When Ti3In2Al (P4/mmm) is calculated with rMS-RPBEl, the unit cell volume (6 atoms) is 108.9 Å³.